DFT results

| compound | symmetry | functional | lowest zone-center optical phonon frequency (negative if imaginary) [1/cm] |
|---|---|---|---|
| tetragonal ZnCd3Se4 | P-4m2, no. 115 | Stillinger-Weber (force field) | 61.86 |
| rhombohedral KCsH2 | R3m, no. 160 | HSE06 hybrid DFT | 52.21 |